Calculated properties

r2SCAN run on MgZn4In [F-43m] finished: real part of the relative permittivity at 633 nm = -43, absorptive part ε2 of the complex permittivity for 633 nm light = 15
r2SCAN run on Hg3SnSeTe3 [P4/mmm] finished: formation energy = -0.1 eV per atom
r2SCAN+rVV10 run on Y2N [R-3m] finished: shear modulus G = 31.3 GPa, Young's modulus = 83.4 GPa, Poisson's ratio ν = 0.33, mass density = 5.07 g/cm^3, inverse volume compressibility = 81.0 GPa, Ranganathan–Ostoja-Starzewski anisotropy index = 11
r2SCAN run on TaPt2Zn2 [Cmmm] finished: magnitude of e²qQ/h at the Zn site = 10.0 MHz, highest NQR transition frequency for Zn = 2.87 MHz
r2SCAN with spin–orbit coupling run on TmIr3B2 [P6/mmm], electrons (remark: The undoped crystal's own electrons and holes change the coefficient by 10 μV/K or more up to 10²¹ per cm³ at 300 K, up to 10²¹ at 600 K and up to 10²¹ at 900 K, and the second set's often at heavier doping and lower temperature too. Those values hang on the overlap, and on giving electrons and holes the same relaxation time. r2SCAN can close a real gap. In the DFT code and without spin-orbit coupling, HSE06 gives these bands no gap) finished: Seebeck coefficient α for a doping density of 1e+18/cm³ at 300 K = -11 μV/K, Seebeck coefficient α for a doping density of 1e+19/cm³ at 300 K = -11 μV/K, Seebeck coefficient α for a doping density of 1e+20/cm³ at 300 K = -11 μV/K, Seebeck coefficient α for a doping density of 1e+21/cm³ at 300 K = -13 μV/K
r2SCAN+U+rVV10 run on RbZnCrCl6 [P312] finished: atomic volume = 27 Å^3/atom
MACE-MPA-0 (machine-learned potential) run on CaRhFeP2 [I-4m2] finished: elastic constant C44 = 54.21 GPa, Poisson's ratio (Voigt–Reuss–Hill average) = 0.185, speed of sound (longitudinal, polycrystalline) = 5.072 km/s, vt (polycrystal) = 3.153 km/s, elastic Debye temperature θD = 418.3 K
r2SCAN+rVV10 with HSE06 band edges run on WOF4 [I4], O vacancy (remark: further charges may be stable) finished: spectral width of the emission at T = 300 K (h⁺ capture, initial q = +1) = 0.81 eV
r2SCAN run on ZnGa6Al [Amm2] finished: spectral reflectance R(λ) at 450 nm = 85 %, spectral reflectance R(λ) at 550 nm = 84 %, spectral reflectance R(λ) at 633 nm = 80 %, spectral reflectance R(λ) at 650 nm = 80 %
r2SCAN run on Ni8Pt6Zn [P-1] finished: Fermi-level density of states = 0.89 per eV per atom
r2SCAN run on Mn3Rh4Zn [Pmmm] finished: largest sphere-integrated spin magnetic moment = 3.77 μB
HSE06 run on Sc3Pd2AlGa3 [P-6] finished: atomic volume = 18 Å^3/atom
r2SCAN+rVV10 run on NaSnBr3 (sodium tin tribromide) [Cmc2_1], (010)-plane biaxial strain: +1% finished: lattice parameter along the a axis = 4.301 Å, b = 20.25 Å, cell parameter along the c axis = 7.330 Å, mass density = 3.969 g/cm^3, average nearest-neighbor distance = 2.860 Å, distance from tin to the closest atom in its first coordination shell = 2.715 Å
r2SCAN+rVV10 with HSE06 band edges run on tetragonal zinc phosphide (101) on a fluorite calcium fluoride (111) substrate finished: valence-band edge of the film above that of the substrate = 5.98 eV, conduction-band edge of the film above that of the substrate = -2.34 eV
r2SCAN run on hexagonal La2O3 [P-3m1], at 300 K finished: κL along a = 4.1 W/mK, κL along b = 4.1 W/mK, LTC along the c-axis = 4.0 W/mK
LDA run on C2H6Hg [P21/c], at 2 GPa finished: directionally averaged hole effective mass (harmonic mean) = 1.734 m₀
rVV10 run on V2W2O11 [R-3m] (remark: without LO-TO splitting) finished: highest phonon wavenumber at q = 0 (without LO–TO splitting) = 1009 1/cm
HSE06 run on zircon-type hafnium(IV) silicate, fluorine diffusing interstitially, singly negative finished: migration barrier height along [0 0 1] = 0.07 eV
r2SCAN run on SrPd3Zn9 [C2/m] finished: width of the energy range where the principal components of Re ε differ in sign = 0.00 eV, mean interband ε″ (800–2500 nm) = 58
r2SCAN run on sulvanite-type copper vanadium selenide finished: shear modulus G = 23.5 GPa, Young's modulus = 58.9 GPa, Poisson's ratio ν = 0.25, mass density = 5.32 g/cm^3, inverse volume compressibility = 39.6 GPa, Ranganathan–Ostoja-Starzewski anisotropy index = 0.18
r2SCAN run on ordered Zr0.5Ti0.5Si [Pmn2_1] finished: atomic volume = 16 Å^3/atom
r2SCAN+rVV10 run on La4BiAs2Se [P2/m] finished: maximum ρλ over the transport axes = 32.7 ×10⁻¹⁶ Ω m²
r2SCAN run on Co3O2F4 [P42/mnm] finished: formation energy = -1.8 eV per atom
r2SCAN with spin–orbit coupling run on La4SiO8 [Pnma], p-type carriers finished: Seebeck coefficient α for a doping density of 1e+18/cm³ at 600 K = 763 μV/K, Seebeck coefficient α for a doping density of 1e+19/cm³ at 600 K = 565 μV/K, Seebeck coefficient α for a doping density of 1e+20/cm³ at 600 K = 366 μV/K, Seebeck coefficient α for a doping density of 1e+21/cm³ at 600 K = 170 μV/K